CsHg3Cl7 (#12)
functional: r2SCAN+rVV10
energy spacing of the two uppermost valence bands: 0.00 eV

CsNaLiH3 (#63)
functional: r2SCAN
energy spacing of the two uppermost valence bands: 1.34 eV

Rb2HgV2O7 (#166)
functional: r2SCAN
energy spacing of the two uppermost valence bands: 0.00 eV

SrCa4P8 (#12)
functional: r2SCAN
energy spacing of the two uppermost valence bands: 0.23 eV

Cd2TeSe (P-4m2)
functional: r2SCAN+rVV10
energy spacing of the two uppermost valence bands: 0.00 eV

Rb2CaHf3O8 (#160)
functional: r2SCAN
energy spacing of the two uppermost valence bands: 0.00 eV

KNaCd2Br6 (#146)
functional: r2SCAN+rVV10
energy spacing of the two uppermost valence bands: 0.00 eV

Fr2BaP2O6 (#166)
functional: r2SCAN
energy spacing of the two uppermost valence bands: 0.53 eV

Er2CF2 (P-3m1)
functional: r2SCAN
energy spacing of the two uppermost valence bands: 0.00 eV

SrHf7O15 (#1)
functional: r2SCAN
energy spacing of the two uppermost valence bands: 0.05 eV

CuGa5Te8 (#5)
functional: r2SCAN+rVV10
energy spacing of the two uppermost valence bands: 0.02 eV

RbOH·H2O (#14)
functional: r2SCAN
energy spacing of the two uppermost valence bands: 0.01 eV

BaPtS6 (#2)
functional: r2SCAN+rVV10
energy spacing of the two uppermost valence bands: 0.06 eV

C5H3N3OS (#15)
functional: r2SCAN+rVV10
energy spacing of the two uppermost valence bands: 0.09 eV

HfF4 (#141)
functional: r2SCAN
energy spacing of the two uppermost valence bands: 0.14 eV

Sc2Cl3 (C2/m)
functional: r2SCAN+rVV10
energy spacing of the two uppermost valence bands: 0.21 eV